1. Gd2CuZnAs2O2 (P-4m2, #115): r²SCAN calculated band gap 0.00 eV